Computed values

With r²SCAN+rVV10, averaged at 300 K, we obtain for Cs2PtI4 (P4/mmm) a ⟨mh*⟩ of 4.57 m0.

Calculations on MgSeO4 (Cmcm) with r²SCAN, without spin-orbit coupling, averaged at 300 K, over all directions yield a ⟨mh*⟩ of 2.39 m0.